{"compound": "RbKCuP", "space_group": "No. 11", "method": "DFT-r2SCAN", "cell volume V (8 atoms) [Å³]": 220.5}
{"compound": "RuCoAl2", "space_group": "No. 65", "method": "GAM", "cell volume V (Z = 4) [Å³]": 201.3}
{"compound": "ZrPtCu2", "space_group": "No. 123", "method": "SevenNet-l3i5 (machine-learned potential)", "cell volume V (Z = 1) [Å³]": 61.96}
{"compound": "ordered MgS0.5Se0.5", "space_group": "No. 160", "method": "MACE-MPA-0 (machine-learned potential)", "cell volume V (hexagonal axes, 12 atoms) [Å³]": 302.9}
{"compound": "KLiSe", "space_group": "P4/nmm", "method": "PBE+D4", "cell volume V [Å³]": 144.5, "number of formula units Z": 2}
{"compound": "GeSnO2", "space_group": "P4mm", "method": "DFT (LDA)", "cell volume V (16 atoms) [Å³]": 242.7, "volume per atom [Å³]": 15.17}
{"compound": "SrCaInN", "space_group": "No. 63", "method": "PET-MAD-S 1.6 (machine-learned potential)", "cell volume V (16 atoms) [Å³]": 389.7, "volume per atom [Å³]": 24.35}
{"compound": "Ti3Co2Cu", "space_group": "No. 164", "method": "SevenNet-0 (machine-learned potential)", "cell volume V [Å³]": 81.27, "number of atoms in the cell": 6, "volume per atom [Å³]": 13.55}
{"compound": "Ba3PuZr2O9", "space_group": "No. 164", "method": "DFT-r2SCAN", "cell volume V [Å³]": 234.0, "number of atoms in the cell": 15, "volume per atom [Å³]": 15.60}
{"compound": "Ga7P5As2", "space_group": "No. 160", "method": "DFT-PBEsol", "cell volume V (hexagonal axes) [Å³]": 874.0, "number of formula units Z": 3}
{"compound": "YRhCoP2", "space_group": "No. 119", "method": "DFT (LDA)", "remark": "not the ground state", "cell volume V (10 atoms) [Å³]": 140.2}
{"compound": "beta-FeB", "space_group": "Pnma", "method": "DFT-PBE", "cell volume V [Å³]": 64.25, "number of atoms in the cell": 8}
{"compound": "Ce6IrO12", "space_group": "No. 148", "method": "DFT-r2SCAN", "cell volume V (hexagonal axes, Z = 3) [Å³]": 835.9}
{"compound": "Ga3AsP2", "space_group": "No. 9", "method": "PBEsol+D3", "cell volume V (Z = 4) [Å³]": 503.3}
{"compound": "Hf3MoN2", "space_group": "No. 38", "method": "DFT-PBE", "cell volume V [Å³]": 175.7, "number of formula units Z": 2}
{"compound": "cubic germanium monoselenide", "method": "DFT-r2SCAN", "cell volume V [Å³]": 177.2, "number of atoms in the cell": 8}
{"compound": "Ni3ZrO5", "space_group": "No. 123", "method": "r2SCAN+U", "cell volume V (Z = 1) [Å³]": 87.75}
{"compound": "Co3Ni2", "space_group": "No. 166", "method": "DFT-r2SCAN", "cell volume V (hexagonal axes, 15 atoms) [Å³]": 159.8}
{"compound": "ScAlO3", "space_group": "R3c", "method": "MACE-MPA-0+D3(BJ) (machine-learned potential)", "cell volume V (hexagonal axes) [Å³]": 293.7, "number of atoms in the cell": 30}
{"compound": "Y2NiZn", "space_group": "No. 123", "method": "WC", "cell volume V [Å³]": 79.42, "number of atoms in the cell": 4, "volume per atom [Å³]": 19.86}
{"compound": "InGaN2", "space_group": "No. 31", "method": "CHGNet 0.3.0 (machine-learned potential)", "cell volume V [Å³]": 109.5, "number of formula units Z": 2, "volume per atom [Å³]": 13.68}
{"compound": "ordered Ga0.5Sc0.5N", "space_group": "No. 12", "method": "DFT-PBEsol", "cell volume V [Å³]": 249.0, "number of atoms in the cell": 24}
{"compound": "double perovskite Tb2NiMnO6", "method": "r2SCAN+U", "cell volume V (Z = 2) [Å³]": 218.0}
{"compound": "cesium tin triiodide", "space_group": "No. 62", "method": "r2SCAN+rVV10", "cell volume V (Z = 4) [Å³]": 910.8, "volume per atom [Å³]": 45.54}